Computed values

DFT (r2SCAN) gives TiNbWAl (P4mm) an E_form of -0.25 eV atom⁻¹.

DFT (r2SCAN) gives VCo₃ (#194) ((0001) biaxial strain, ε∥ = +3%, ε⊥ = 0) a theoretical Eg of 0.00 eV.

PET-OMAD-S (machine-learned potential) predicts that a neutral In vacancy in In3BN4 (P-43m) (64-atom cell, from the pure elements) has an energy of formation of 5.09 eV.

r2SCAN+rVV10 predicts that amorphous bismuth silicon niobium oxide (Bi₀.₆₉Si₀.₁₆Nb₀.₁₅O₁.₇₃) (remark: a learned potential made the glass) has a high-frequency dielectric constant ε∞ of 4.57 and a zero-frequency dielectric constant of 26.1.

r2SCAN+rVV10 gives a sheet of Si2Te3 (P-31m) (2 layers) a cleavage energy of 0.33 J/m^2.

DFT (r2SCAN) gives MnV₃S₈ (#186) (T = 300 K) a Λ_median of heat-carrying phonons of 57 nm, a thermal-conductivity-weighted median phonon group velocity of 3.0 km/s and a thermal-conductivity-weighted median phonon lifetime of 15 ps.

DFT (r2SCAN) gives Ti₂Sb (#139) a V/N of 18.2 Å^3/atom.

r2SCAN+rVV10 gives a-C:H (40 at.% H, 2.467 g/cm3) (remark: a learned potential made the glass; the glass is under strong stress; this method failed its lab check; its conductivities tend to be low) a κAF at 600 K of 2.41 W/mK.

DFT (r2SCAN) gives Mg₄Bi₂AsPO₁₂ (#38) (remark: doubtful) a hole effective mass mh* harmonically averaged over directions of 2.403 m_e.

DFT (r2SCAN) gives the (011) surface of LaIrCu (#74) an electron work function of 2.91 eV.

r2SCAN+rVV10 gives C₁₃H₉N₅O₅Zn (#15) a B/G of 2.52, a longitudinal sound velocity of 4.95 km/s, a shear sound velocity of 2.52 km/s, an average acoustic velocity of 2.82 km/s, a Debye temperature of 397 K and a minimum lattice contribution to the thermal conductivity of 1.2 W/mK.

DFT (r2SCAN) predicts that LaScCu2Ga2 (P-3m1) has an unscreened free-electron (Drude) plasma energy of 3.61 eV, a minimum Drude plasma frequency over polarization directions of 3.27 eV, a lowest volume plasmon energy Ep of 13.21 eV, a Q_LSP (−ε′/ε″) at 633 nm of 0.02, a percentage of solar radiation absorbed by an opaque slab of 46 % and a luminous transmittance of a 10 nm thick film of 34 %.

EAM (force field) gives Pt3CuAl2 (P3m1) (remark: doubtful: it relaxed to a cell whose proportions differ from the given one's by over 8%; without LO-TO splitting) a highest Γ-point phonon frequency of 271 cm-1.

DFT (r2SCAN) gives Ba₂ScPt₄Ga₃ (#115) a B0 of 83 GPa.

DFT (r2SCAN) gives Ca₄Y₃S₈ (#12) a bulk resistivity times mean free path along the axis where the product is largest of 62.7 ×10⁻¹⁶ Ω m².

DFT (r2SCAN) gives Ta₅Rh (#65) a Ta 5d electron count per atom (filled states) of 4.0, a Ta 5d-band center vs. EF (occupied states) of -2.12 eV, a Rh 4d electron count per atom (filled states) of 8.2 and a Rh 4d-band center vs. EF (occupied states) of -3.47 eV.